First-principles data

r²SCAN run on Cu2HgSnSe3S (space group #8) finished: cell volume V (Z = 2) = 381.2 Å³, volume per atom = 23.82 Å³
r2SCAN+D3(BJ) run on NaSe2NbO7 (space group #63) finished: cell volume V (Z = 4) = 599.5 Å³, volume per atom = 13.63 Å³
r²SCAN run on HfGaAl (space group P4/nmm) finished: cell volume V = 103.9 Å³, number of formula units Z = 2
PET-OMat-S (machine-learned potential) run on CsOs2S6 (space group #227) finished: cell volume V (Z = 8) = 1822 Å³
MACE-MPA-0 (machine-learned potential) run on Nb2FePtSn2 (space group #122) finished: cell volume V (Z = 4) = 453.2 Å³, volume per atom = 18.88 Å³
r²SCAN run on V3Rh2Ir (space group #46) finished: cell volume V = 326.6 Å³, number of atoms in the cell = 24
HSE06 run on RbTlS2 (space group P-6m2) finished: cell volume V (4 atoms) = 132.4 Å³, volume per atom = 33.10 Å³
r²SCAN run on cubic zirconium tungstate (space group #198) finished: cell volume V = 781.9 Å³, number of formula units Z = 4